Calculated properties

monoclinic Na3AlSe3 (P2_1/c) | r2SCAN+rVV10 | electron band mass 0.26 m₀
monoclinic AgRhF5 (C2/c) | r2SCAN meta-GGA | electron band mass 2.80 m₀
orthorhombic Er2PoS2 (Immm) | r2SCAN+rVV10 | electron band mass 0.64 m₀
cubic MnInF3 (Pm-3m) | r2SCAN+U | electron band mass 0.46 m₀